Computed values

At the HSE06 with spin–orbit coupling level, free carriers (electrons) in tetragonal Sr3SnTe4 (P4/mmm) shows a thermoelectric power at 900 K and a carrier density of 1e+18 cm⁻³ of -560 uV/K, a thermoelectric power at 900 K and a carrier density of 1e+19 cm⁻³ of -372 uV/K, a thermoelectric power at 900 K and a carrier density of 1e+20 cm⁻³ of -199 uV/K and a thermoelectric power at 900 K and a carrier density of 1e+21 cm⁻³ of -86 uV/K. According to r²SCAN, orthorhombic NiAg3Al6 (Pnnm) has a Ni 3d orbital occupancy per atom of 8.9, an occupied Ni 3d band center relative to the Fermi level of -2.78 eV, an Ag 4d orbital occupancy per atom of 9.7, an occupied Ag 4d band center relative to the Fermi level of -6.23 eV, an Al 3p orbital occupancy per atom of 2.3 and an occupied Al 3p band center relative to the Fermi level of -4.15 eV. At the r2SCAN+rVV10 level, orthorhombic LiAgThSe3 (Cmcm) shows a formation energy relative to the convex hull of 88 meV/atom, a cohesive energy per atom of 4.52 eV/atom, a ρ of 6.44 g/cm^3 and a formation enthalpy with spin-orbit coupling of -1.316 eV/atom. According to MACE-MPA-0 (machine-learned potential), CdMgTiSe4 (I-4) has a lowest q = 0 optical phonon frequency ν_opt (minus sign if imaginary) of 50.75 cm⁻¹. At the GGA-PBEsol level, rhombohedral Pb3CdSe2Te2 (R3m) shows an electron effective mass m* of 0.47 m_0. At the r²SCAN level, tetragonal Pd7Ge2Bi (I4/mmm) shows a Pd 4d orbital occupancy per atom of 9.3, an occupied Pd 4d band center relative to the Fermi level of -3.23 eV, a Ge 4s orbital occupancy per atom of 1.4, an occupied Ge 4s band center relative to the Fermi level of -9.62 eV, a Ge 4p orbital occupancy per atom of 2.7 and an occupied Ge 4p band center relative to the Fermi level of -4.34 eV. At the GGA-PBEsol level, orthorhombic CuSi (Immm) shows a near-Fermi-level density of states (DOS, window half-width ≈ 0.2 eV) of 0.258 states/eV per atom and an average band velocity magnitude at E_F of 8.453 10⁵ m/s. According to HSE, monoclinic Ga2Al3As5 (Cm) (uniaxially strained by -2.4% along [100]) has a lowest q = 0 optical phonon frequency ν_opt (minus sign if imaginary) of 75.11 cm⁻¹. At the r²SCAN level, Cs2AgHgF6 (I4/mmm) shows an ab-plane hole mass of 1.7 m_0 and an effective mass of holes in the c direction of 3.0 m_0. According to r2SCAN+rVV10 with HSE06 band edges, the point defect Ge(In) in indium(III) phosphide (at the chemical potential limit most favorable to the defect) has an E_f(q = +1, E_F = E_VBM) of -0.55 eV and an E_f(q = 0, E_F = E_VBM) of 0.86 eV. According to r²SCAN, TiMnRuRh (F-43m) has a ΔH_f of -0.59 eV/atom. At the r2SCAN+rVV10 level, a Ru(0001) coating on SnO2(101) (remark: this method failed a lab check: a work of adhesion's change between two substrates) shows an interface separation energy of 2.44 J m-2, a work of adhesion (capped at twice the metal surface energy) of 2.44 J m-2 and a θ_c of 104 degrees. At the PBEsol with spin–orbit coupling level, hexagonal Ni2SbTe2 (P6_3/mmc) shows a λ of 0.27, a percentage of the electron-phonon coupling constant λ from the three lowest branches of 21 %, a superconducting T_c of 0.00 K, a superconducting critical temperature T_c (anisotropic calculation) of 0.00 K, a phonon-enhanced Sommerfeld coefficient of 6.6 mJ/(K² mol of formula units) and a total density of states at E_F (spin up + spin down) of 0.44 per eV per atom. At the r2SCAN+rVV10 level, cubic Fr2CuAsI6 (Fm-3m) shows a cell volume per atom of 37.6 Å3/atom. According to r²SCAN, a (10-10)-oriented surface of trigonal Rb2PtC2 (P-3m1) (top layer Rb, then PtC2, from the bulk band edges) (remark: The ionisation energy lies outside the usual range, so it may be wrong) has a surface electron affinity of 0.52 eV. At the r²SCAN level, monoclinic lutetium molybdate (C2/c) shows an rms displacement of O along the a axis at 298 K of 0.097 Å, an rms displacement of O along the b axis at 298 K of 0.098 Å and a root-mean-square displacement of oxygen along the c axis at 298 K of 0.098 Å.